Calculated properties

indium(III) oxide [R-3, rhombohedral]
functional: HSE
volume of the conventional unit cell (hexagonal axes, Z = 6): 402.4 Å³

Lu6PS4 [Cmcm, orthorhombic]
functional: r2SCAN+rVV10
unit-cell volume (44 atoms): 878.3 Å³
volume per atom: 19.96 Å³

Tl3InS4 [I422]
functional: vdW-DF
unit-cell volume: 479.6 Å³
number of formula units Z: 2
volume per atom: 29.98 Å³

Ir2AuZn3 [Cmmm]
functional: PET-OMAD-S (machine-learned potential)
conventional cell volume: 166.4 Å³
number of formula units Z: 2

CsMnGeTe4 [I222, orthorhombic]
functional: GGA-PBE
unit-cell volume (14 atoms): 623.1 Å³

Cu4AlGaS6 [Cm, monoclinic]
functional: r²SCAN
volume of the unit cell: 435.5 Å³
number of formula units Z: 2

Ti4AuGa3 [P4/mmm, tetragonal]
functional: MACE-MPA-0 (machine-learned potential)
unit cell volume: 128.7 Å³
number of atoms in the cell: 8

claudetite II (arsenic(III) oxide)
functional: HSE06+D3
conventional cell volume (20 atoms): 317.8 Å³

Al3InN4 [P-43m, cubic]
functional: revTPSS
cell volume V: 93.45 Å³
number of atoms in the cell: 8
volume per atom: 11.68 Å³

BaSrHf2O6 [P4/mmm, tetragonal]
functional: MACE-MPA-0 (machine-learned potential)
volume of the unit cell: 145.3 Å³
number of atoms in the cell: 10

KHgH3 [Pm-3m]
functional: r²SCAN
volume of the conventional unit cell: 67.62 Å³
number of atoms in the cell: 5

Ni9InGa2 [P4/mmm, tetragonal]
functional: r²SCAN
unit-cell volume: 139.2 Å³
number of atoms in the cell: 12